## Bi3La4Se (P2/c, #13)
r2SCAN+rVV10 results
volume of the unit cell: 548.8 Å³
number of formula units Z: 2
volume per atom: 34.30 Å³

## Ta4V3 (P6/mmm)
GGA-PBEsol results
volume of the unit cell: 110.8 Å³
number of formula units Z: 1